Simulation summary

Q: What does HSE06 with r²SCAN's spin-orbit shift give for YOI on BiOBr?
A: The calculated lower sheet's gap is 3.08 eV and the calculated upper sheet's gap is 4.44 eV.

Task: estimate the HSE06 with r²SCAN's spin-orbit shift result for SnSb2Te4 on SnSe2 (remark: unreliable, as it has next to no gap).
Answer: calculated lower sheet's gap 1.452 eV and calculated upper sheet's gap 0.585 eV